| Formula | Symmetry | Theory | Result |
|---|---|---|---|
| TiAgAl₃ | P3m1 | EAM (force field) | unit cell volume 99.60 Å³; number of atoms in the cell 5 |
| Ga₂AlN₃ | P6₃mc | PET-OMat-S (machine-learned potential) | unit cell volume (12 atoms) 136.5 Å³ |
| TaMnAl | Cmcm | r2SCAN | unit cell volume 358.8 Å³; number of formula units Z 8 |
| PbCePuO₂ | I4mm | r2SCAN | unit cell volume (Z = 2) 215.2 Å³ |
| AlGaP₂ | R3m | PBEsol | unit cell volume (hexagonal axes) 243.2 Å³; number of formula units Z 3 |
| half-Heusler HoPtSb | - | PET-OMat-S (machine-learned potential) | unit cell volume (12 atoms) 286.6 Å³ |
| ScInAlN₃ | C2/m | PET-OMat-S+D3(BJ) (machine-learned potential) | unit cell volume 256.5 Å³; number of atoms in the cell 24 |
| Rh₆IrPd | P4/mmm | r2SCAN | unit cell volume (Z = 1) 111.3 Å³; volume per atom 13.91 Å³ |
| Fe₄Co₈Ga₃Si | R-3m | PBE | unit cell volume (hexagonal axes, Z = 3) 554.9 Å³ |
| GaCrS₃ | Pnma | r2SCAN | unit cell volume (20 atoms) 416.8 Å³; volume per atom 20.84 Å³ |
| La₂Nb₂N₅ | C2/m | r2SCAN | unit cell volume (Z = 2) 263.5 Å³ |
| KBiHf₂O₆ | P4/mmm | r2SCAN | unit cell volume 136.5 Å³; number of atoms in the cell 10; volume per atom 13.65 Å³ |
| Cs₂KZn₃As₃ | P6₃/mcm | r2SCAN | unit cell volume 531.7 Å³; number of formula units Z 2; volume per atom 29.54 Å³ |
| La₆Sb₂Bi₃As | C2 | HSE06 | unit cell volume 833.1 Å³; number of formula units Z 2 |
| AgAlSeS | Cc | HSE06+D3 | unit cell volume (16 atoms) 352.0 Å³; volume per atom 22.00 Å³ |
| BaCa₂P₂ | P-3m1 | HSE06 | unit cell volume (Z = 1) 154.2 Å³ |